Bi<sub>2</sub>CuHf<sub>4</sub>S<sub>11</sub>Cl (P2<sub>1</sub>/m) was studied in PBEsol, where its unit-cell volume equals 864.5 Å³ and its number of formula units Z equals 2.

titanium orthosilicate (F-43m) was studied in RPBE, where its unit cell volume equals 515.7 Å³ and its number of formula units Z equals 4.

Mg<sub>4</sub>NiPd<sub>2</sub>Ag (R-3m) was studied in PBEsol, where its unit-cell volume (hexagonal axes) equals 374.9 Å³ and its number of atoms in the cell equals 24.

FeSb2O4 (P42/mbc) was studied in PBEsol, where its unit cell volume (28 atoms) equals 415.8 Å³ and its volume per atom equals 14.85 Å³.